Simulation summary

We ran DFT-r2SCAN on Mo<sub>3</sub>Y<sub>2</sub>O<sub>12</sub> (Pba2) and found that its depth of the self-trapped electron's level is 1.85 eV and its electron self-trapping energy is 0.76 eV.